DFT results

SrPt<sub>6</sub>B<sub>2</sub> (P6/mmm)
functional: r2SCAN meta-GGA
colour CIELAB (L*): 76
colour CIELAB (a*): 0.00
colour CIELAB (b*): -2
colour CIELAB (C*): 2

HfPd<sub>12</sub>Al<sub>3</sub> (P4/mmm)
functional: r2SCAN meta-GGA
colour CIELAB (L*): 83
colour CIELAB (a*): -3
colour CIELAB (b*): 1
colour CIELAB (C*): 3